First-principles data

| crystal | symmetry | case | functional | result |
|---|---|---|---|---|
| TiNb2Sn intermetallic | #123 | - | r²SCAN | g(EF) 0.68 per eV per atom |
| (OF2)(CF4) | #44 | - | HSE06+D3 | ΔEf -1.23 eV/atom |
| zirconium molybdenum oxide ZrMo8O26 | #2 | - | r2SCAN+rVV10 | static k value 92.0 |
| silver oxide Ag3O | #162 | (10-10) slab | r²SCAN | E_vac − EF 4.98 eV |
| NpIr2B2C | I4/mmm | - | r²SCAN | total DOS at the Fermi energy calculated with SOC 0.43 per eV per atom |
| cubic antiperovskite Ba3SnO | - | substitutional La on the Ba site (La_Ba), x_La = 8.33% | PBEsol | theoretical occupied-unoccupied gap 0.000 eV |
| Cu2HgO4 | I41/a | - | r2SCAN+U | lattice thermal conductivity along the a axis at room temperature from the Boltzmann transport equation with r2SCAN+U 4.79 W/(m·K); b-axis lattice thermal conductivity κl at room temperature from Boltzmann transport theory at the r²SCAN+U level 4.79 W/(m·K); κph ∥ c (300 K, BTE, r2SCAN with Hubbard U) 6.62 W/(m·K); lattice thermal conductivity along the most conductive direction at room temperature (BTE, r2SCAN+U) 6.62 W/(m·K); phonon mean free path at 50% cumulative lattice thermal conductivity at room temperature (BTE, r2SCAN+U) 41.2 nm; r2SCAN+U BTE mean phonon thermal conductivity at room temperature neglecting phonon-isotope scattering 5.43 W/(m·K) |
| TlSb(SO4)2 | #147 | - | r2SCAN shifted to the HSE06 gap+SOC | static refractive index n(0) 1.84; high-frequency relative permittivity 3.37; n at 589 nm 1.88; optical anisotropy Δn in the long-wavelength limit 0.030; birefringence (λ = 589 nm) 0.029; Abbe number 29 |
| AuAl6Si2 | P-62m | - | rVV10 | cell volume per atom 17.2 A^3/atom |
| P11H3 | #8 | - | r2SCAN+rVV10 | dNN(P–H) 1.42 Å; nearest-neighbour spacing d(P–P) 2.20 Å |
| molybdenum vanadium sulfide Mo3VS8 | #187 | +1.5% isotropic strain within the (0001) plane | rSCAN | net magnetic moment μ 0.08 μB per atom |
| Ag5Sn2 intermetallic | #2 | -0.8% isotropic strain within the (010) plane | r²SCAN | theoretical VBM–CBM gap 0.00 eV |
| SrMgNi | Immm | - | r²SCAN | ΔEf 0.01 eV/atom |
| barium bismuth oxide Ba8Bi4O17 | #1 | (100) slab, terminated by BaO over Bi and, on the other side, terminated by O over BaO2 | r²SCAN | surface energy γ̄ (mean of top and bottom surfaces) 0.64 J/m2; mean tensile surface stress τ (in-plane average) 0.5 N/m |
| Mg3AgCu2 intermetallic | #123 | - | HSE06 | cell volume per atom 16.7 A^3/atom |
| NbTc2Ge | Fm-3m | - | r²SCAN | cell volume per atom 14.9 A^3/atom |